[PBEsol] Ga2AuAgSe4 in Fmm2: energy relative to the ordered I-4 structure = 29.00 meV atom⁻¹